First-principles data

PBEsol+DMFT gives TiV2SnS8 (P2/m) an electronic heat capacity coefficient of 43.92 mJ/(mol K²).
PBEsol+DMFT gives TiInSn (Cmcm) an electronic heat capacity coefficient of 6.441 mJ/(mol K²).
PBEsol+DMFT gives WNi8 (I4/mmm) an electronic heat capacity coefficient of 36.243 mJ/(mol K²).
PBEsol+DMFT gives Ti6CN2 (P-31m) an electronic heat capacity coefficient of 37.674 mJ/(mol K²).
PBEsol+DMFT gives pyrite-type palladium disulfide (PdS2) (Pa-3) (under 4 GPa pressure) an electronic heat capacity coefficient of 4.332 mJ/(mol K²).
PBEsol+DMFT predicts that TiMo3 (Fm-3m) (under 5 GPa pressure) has an electronic heat capacity coefficient of 7.824 mJ/(mol K²).
PBEsol+DMFT predicts that Y3PdAg2 (P4/mmm) has an electronic heat capacity coefficient of 11.274 mJ/(mol K²).
PBEsol+DMFT gives Co4PtCu (Pmm2) an electronic heat capacity coefficient of 93.78 mJ/(mol K²).
PBEsol+DMFT gives NiPt (P2/m) an electronic heat capacity coefficient of 15.870 mJ/(mol K²). Measurements on Pt0.5Ni0.5 (alloy, disordered fcc, Fm-3m) find a Sommerfeld coefficient of 12.81 mJ/(mol K²) (polycrystal, disordered, low-temperature specific heat).
PBEsol+DMFT predicts that the (110) surface of Ru2Al3 (I4/mmm) (4.3 Å film) has an electronic heat capacity coefficient of 13.930 mJ/(mol K²).
PBEsol+DMFT predicts that CaNiO2 (P4/mmm) (under 8 GPa pressure) has an electronic heat capacity coefficient of 38.912 mJ/(mol K²).
PBEsol+DMFT gives MnAl2 (P4/mmm) (in the unit cell of MnGa2) an electronic heat capacity coefficient of 18.990 mJ/(mol K²).
PBEsol+DMFT predicts that Au3Pd2In (P-6m2) has an electronic heat capacity coefficient of 4.320 mJ/(mol K²).
PBEsol+DMFT gives Sc2TiO (P63/mmc) (+1% (0001) biaxial strain) an electronic heat capacity coefficient of 9.432 mJ/(mol K²).
PBEsol+DMFT predicts that Ni4AgSn2Sb (I4/mmm) (in the unit cell of Ni4InSn2Sb) has an electronic heat capacity coefficient of 15.088 mJ/(mol K²).
PBEsol+DMFT predicts that Ti4NiGaN2 (P-6m2) has an electronic heat capacity coefficient of 16.024 mJ/(mol K²).